Calculations on C28H14F10N4 [P-1] with r2SCAN+rVV10 yield a n(C 2p) per atom summed over filled states of 2.6, an occupied C 2p band centre relative to the VBM of -5.38 eV, a n(H 1s) per atom summed over filled states of 0.7, an occupied H 1s band centre relative to the VBM of -5.89 eV, a n(N 2p) per atom summed over filled states of 3.3 and an occupied N 2p band centre relative to the VBM of -3.68 eV.
Calculations on triclinic CaF12Sb2 [P-1] with r2SCAN+rVV10 yield a n(Sb 5s) per atom summed over filled states of 0.6, an occupied Sb 5s band centre relative to the VBM of -6.65 eV, a n(Sb 5p) per atom summed over filled states of 0.8, an occupied Sb 5p band centre relative to the VBM of -3.45 eV, a n(F 2p) per atom summed over filled states of 5.6 and an occupied F 2p band centre relative to the VBM of -1.41 eV.
With r²SCAN, we obtain for Ni15Cu4Ge [P4/mmm] a n(Ge 4p) per atom summed over filled states of 3.1 and an occupied Ge 4p band centre relative to E_F of -5.03 eV.
With r²SCAN, we obtain for rock-salt ScS [Fm-3m] a n(Sc 3d) per atom summed over filled states of 2.0, a n(S 3p) per atom summed over filled states of 4.8 and an occupied S 3p band centre relative to E_F of -5.70 eV.
With r²SCAN, we obtain for cubic Ge3La4 [I-43d] a n(Ge 4p) per atom summed over filled states of 3.0 and an occupied Ge 4p band centre relative to E_F of -1.45 eV.
Calculations on Sc3Ni7P4 [C2/m] with r²SCAN yield a n(Sc 3d) per atom summed over filled states of 2.0, an occupied Sc 3d band centre relative to E_F of -2.85 eV, a n(Ni 3d) per atom summed over filled states of 8.9, an occupied Ni 3d band centre relative to E_F of -2.35 eV, a n(P 3p) per atom summed over filled states of 4.0 and an occupied P 3p band centre relative to E_F of -4.99 eV.
With r2SCAN+U, we obtain for Ba2CeFeO6 [Fm-3m] a n(Fe 3d) per atom summed over filled states of 5.6, an occupied Fe 3d band centre relative to E_F of -5.99 eV, a n(O 2p) per atom summed over filled states of 5.0 and an occupied O 2p band centre relative to E_F of -2.42 eV.
Calculations on Cu6Hg3Sb4S12 [R3] with r²SCAN yield a n(Sb 5p) per atom summed over filled states of 2.6, a n(S 3p) per atom summed over filled states of 4.8 and an occupied S 3p band centre relative to the VBM of -4.10 eV.
With r2SCAN+rVV10, we obtain for monoclinic C16H14Cl2N2O2 [P21/c] a n(C 2p) per atom summed over filled states of 2.7, an occupied C 2p band centre relative to the VBM of -4.83 eV, a n(H 1s) per atom summed over filled states of 0.7, an occupied H 1s band centre relative to the VBM of -5.73 eV, a n(O 2p) per atom summed over filled states of 4.7 and an occupied O 2p band centre relative to the VBM of -3.17 eV.
With r²SCAN, we obtain for rhombohedral Co8Fe4Ga3Si [R-3m] a n(Ga 4p) per atom summed over filled states of 2.8, an occupied Ga 4p band centre relative to E_F of -4.08 eV, a n(Si 3p) per atom summed over filled states of 3.2 and an occupied Si 3p band centre relative to E_F of -4.81 eV.
Calculations on tetragonal CrIrNi6 [I4/mmm] with r²SCAN yield a n(Cr 3d) per atom summed over filled states of 5.0, an occupied Cr 3d band centre relative to E_F of -2.77 eV, a n(Ni 3d) per atom summed over filled states of 8.8, an occupied Ni 3d band centre relative to E_F of -2.25 eV, a n(Ir 5d) per atom summed over filled states of 8.0 and an occupied Ir 5d band centre relative to E_F of -3.82 eV.
With r²SCAN, we obtain for monoclinic Se3Ti2 [C2/m] a n(Ti 3d) per atom summed over filled states of 2.8, an occupied Ti 3d band centre relative to E_F of -2.73 eV, a n(Se 4p) per atom summed over filled states of 4.6 and an occupied Se 4p band centre relative to E_F of -3.85 eV.